Simulation summary

When Sr2CeMnO6 in No. 14 is calculated with r2SCAN+U, the me* (DOS) is 11 m_0, the CB effective density of states at room temperature is 8.8e+20 per cm³, the energy offset of the next same-spin conduction band is 0.00 eV, the hole effective mass mh* is 5.4 m_0, the hole DOS mass mdh is 12 m_0 and the hole effective density of states (Nv) at room temperature is 1.1e+21 per cm³.